Computed values

With r²SCAN, we obtain for melt-quenched amorphous Ta<sub>0.5</sub>Al<sub>0.26</sub>Si<sub>0.24</sub>O<sub>2.12</sub> (remark: a learned potential made the glass) a static dielectric constant of 10.495.
Calculations on BaZnO2 (space group Cmcm) (at 10 GPa) with r²SCAN (remark: doubtful: two programs disagree under PBEsol) yield a longest distance from Ba to its first shell of neighbours of 2.693 Å.
Calculations on Ce<sub>4</sub>PaP<sub>5</sub> (space group I4/m, #87) with HSE06 yield a calculated band gap of 0.00 eV.
With r²SCAN+U, we obtain for ordered Sr<sub>0.25</sub>Ca<sub>0.75</sub>MnO<sub>3</sub> (space group Pm, #6) a bulk modulus of 191 GPa.
With r²SCAN+U shifted to the HSE06 gap, we obtain for Fe<sub>10</sub>OF<sub>19</sub> (space group Amm2, #38) a refractive index at 589 nm (along a) of 1.78, a refractive index at 589 nm (along b) of 1.60 and a refractive index at 589 nm (along c) of 1.64.
Calculations on Sr<sub>4</sub>GeN<sub>4</sub> (space group C2/c, #15) with r²SCAN yield an elastic constant (C11) of 134 GPa, an elastic constant (C12) of 39.6 GPa, an elastic constant (C13) of 54.0 GPa, an elastic constant (C22) of 134 GPa, an elastic constant (C23) of 52.2 GPa and an elastic constant (C33) of 136 GPa.
With HSE06, we obtain for Ti<sub>2</sub>CuGe (space group P4/mmm, #123) a lowest optical phonon at the zone centre (negative if imaginary) of 126.8 cm⁻¹.
With WC, we obtain for Ag<sub>2</sub>PtF<sub>6</sub> (space group P-3m1, #164) a calculated band gap of 1.76 eV.
With r²SCAN, we obtain for a dilute Al solute in TiV3N4 (space group Pm-3m) (remark: it replaces V) a heat of solution at saturation of 0.38 eV and a change of volume of -1.5 Å³ per solute atom.
With r²SCAN+U, we obtain for YTiSi<sub>2</sub>O<sub>7</sub> (space group C2, #5) an electron density of states mass of 13 m_e, an effective density of conduction states at 300 K of 1.2e+21 per cm³, a distance to the next conduction band of its spin of 0.00 eV, a distance to the conduction bottom of the other spin of 0.62 eV, a hole mass of 30 m_e and a hole density of states mass of 18 m_e.
Calculations on CaGa<sub>2</sub> (space group P6<sub>3</sub>/mmc, #194) with r²SCAN yield a volume of 21.0 Å³/atom.
Calculations on Ti<sub>11</sub>Se<sub>4</sub> (space group C2/m, #12) with r²SCAN yield a rms displacement along one axis at 298 K (Ti) of 0.073 Å and a rms displacement along one axis at 298 K (Se) of 0.066 Å.
With HSE06, we obtain for interstitial hydrogen in Ca<sub>11</sub>Al<sub>14</sub>O<sub>32</sub> (space group C2, #5) a transition level above valence band (+1/-1) of 3.98 eV and a transition level below conduction band (+1/-1) of 0.92 eV.
Calculations on WMo<sub>2</sub>Se<sub>6</sub> (space group P-6m2, #187) ((0001) biaxial strain, ε = +1.5%) with GFN1-xTB (tight binding) (remark: doubtful: it relaxed to a cell whose proportions differ from the given one's by over 8%) yield a volume of 20.6 Å³/atom.
Calculations on CoRhCl<sub>6</sub> (space group R-3, #148) with r²SCAN yield a net magnetic moment of 0.50 μB/atom.
With r²SCAN, we obtain for a neutral vacancy on the silicon sublattice in orthorhombic TiNiSi (periodic cell with 24 atoms) a density of states within about 0.4 eV of the Fermi level of 0.628 states/eV per atom.